DFT results

According to PBEsol+DMFT, the RuAl2(001) surface in #139 (thickness t = 8.4 Å) has a Sommerfeld constant of 3.126 mJ/(mol K²).
According to r2SCAN+rVV10, La4YS7 in Cm has an energy above the convex hull of 38 meV atom⁻¹, a cohesive energy of 6.05 eV per atom, a density of states at the Fermi level of 0.14 per eV per atom, a bare linear specific-heat coefficient γ_b of 4.1 mJ/(mol K²) and a theoretical density of 4.66 g/cm3.